DFT results

Sr₂CdO₃ [I4/mmm] by GGA-PBEsol => volume of the unit cell (Z = 2) 186.2 Å³, volume per atom 15.52 Å³
Ba₂CdPb₇ [P-4m2] by r²SCAN => volume of the unit cell (Z = 1) 357.3 Å³
InGa₅AlP₇ [R3m] by r²SCAN => unit cell volume (hexagonal axes, 42 atoms) 883.9 Å³, volume per atom 21.04 Å³
diamond-cubic Ge [Fd-3m] by GGA-PBE => unit-cell volume 193.5 Å³, number of atoms in the cell 8
ScCuGe [P-62m] by PET-OMAD-S (machine-learned potential) => volume of the unit cell 141.2 Å³, number of formula units Z 3
VCo₃Pd₂ [P-62m] by r²SCAN => unit-cell volume (Z = 1) 76.56 Å³, volume per atom 12.76 Å³
In₃GaAs₃Sb [Pmm2] by GGA-PBEsol => conventional cell volume (8 atoms) 225.3 Å³
γ-CuTi-type TiAg by LDA => unit cell volume 64.14 Å³, number of formula units Z 2
Y₂Ga₂S [C2/m] by GGA-PBEsol => unit cell volume 204.0 Å³, number of atoms in the cell 10, volume per atom 20.40 Å³
HfZrTi₂As₂ [Cmcm] by r²SCAN => unit cell volume 419.1 Å³, number of atoms in the cell 24, volume per atom 17.46 Å³
C₁₀H₁₀Br₂N₆O₂Zn [P2₁/m] by r²SCAN+rVV10 => unit cell volume (62 atoms) 690.7 Å³
ZrMo₂B₂ [I4/mmm] by TM => unit cell volume (Z = 2) 128.2 Å³
ZrMoGa₃ [C2/m] by r²SCAN => cell volume (40 atoms) 658.8 Å³
GaAl₂InO₆ [R3] by vdW-DF-cx => unit cell volume (hexagonal axes) 301.0 Å³, number of formula units Z 3, volume per atom 10.03 Å³
BaRuP [P4/nmm] by GGA-PBEsol => cell volume (Z = 2) 157.3 Å³
GePbCSn [R3m] by LDA => unit cell volume (hexagonal axes, Z = 6) 534.3 Å³, volume per atom 22.26 Å³
Al₂GaAs₃ [I-4m2] by PBE+D3(BJ) => conventional cell volume 275.2 Å³, number of atoms in the cell 12
Er₂Al₃Si₂ [C2/m] by r²SCAN => cell volume 259.0 Å³, number of formula units Z 2
Al2Ti2GeO9 [C2/c] by HSEsol => conventional cell volume (Z = 4) 521.9 Å³
La3Pt2Ge5 [Cmcm] by r²SCAN => conventional cell volume 897.6 Å³, number of atoms in the cell 40, volume per atom 22.44 Å³
Mg₃SeTe₂ [I-4m2] by SevenNet-0 (machine-learned potential) => conventional cell volume 380.6 Å³, number of atoms in the cell 12
ZnZrO₃ [R3c] by GGA-PBE => cell volume V (hexagonal axes, Z = 6) 361.8 Å³, volume per atom 12.06 Å³
isoferroplatinum (Pt₃Fe) by LDA (remark: not the ground state) => unit-cell volume 56.28 Å³, number of atoms in the cell 4, volume per atom 14.07 Å³
BaSr₂As₂ [P-3m1] by HSE (remark: doubtful: two programs disagree under PBEsol) => unit cell volume 182.4 Å³, number of atoms in the cell 5, volume per atom 36.48 Å³
In4Al2AsBi5 [P3m1] by SCAN => volume of the conventional unit cell (Z = 1) 411.7 Å³
TaMoN [P4/nmm] by r²SCAN => volume of the unit cell (Z = 2) 73.98 Å³
Mn₂FeCoP₂ [Pmc2₁] by r²SCAN => cell volume 140.2 Å³, number of formula units Z 2
V₂O₅ [C2/m] by r²SCAN+rVV10 => unit cell volume (14 atoms) 172.8 Å³
Ba6Pt5O15 [R32] by GGA-PBEsol => unit-cell volume (hexagonal axes, 78 atoms) 1192 Å³
MnCoPtNi [Pmmm] by GGA-PBE => volume of the conventional unit cell 50.71 Å³, number of formula units Z 1
RbCuH2 [Fd-3m] by MACE-MPA-0 (machine-learned potential) => unit-cell volume 496.7 Å³, number of formula units Z 8, volume per atom 15.52 Å³
LiPd2In [Fm-3m] by r²SCAN+D3(BJ)-ATM => unit cell volume 245.2 Å³, number of formula units Z 4